Simulation summary

crystal & symmetry & theory & result \\
\hline
Sc3CoCu2 & P4/mmm & DFT-r2SCAN & Sc–Co nearest-neighbor distance 2.73 angstrom; Sc–Cu nearest-neighbor distance 2.80 angstrom \\
monoclinic NbO$_4$Zr & C2/m, monoclinic & DFT-r2SCAN & single-crystal elastic constant C44 24.0 GPa; single-crystal elastic constant C55 36.4 GPa; single-crystal elastic constant C66 36.4 GPa; single-crystal elastic constant C15 1.6 GPa; single-crystal elastic constant C25 0.0 GPa; single-crystal elastic constant C35 0.4 GPa \\
C9H10N4O4 & P-1 & r2SCAN+rVV10 & H–N nearest-neighbor distance 1.02 angstrom; C–H nearest-neighbor distance 1.08 angstrom; O–N nearest-neighbor distance 1.22 angstrom; C–N nearest-neighbor distance 1.29 angstrom \\
tetragonal EuH$_6$Mg$_2$ & P4/mmm, tetragonal & DFT-r2SCAN & B$_0$ 45 GPa \\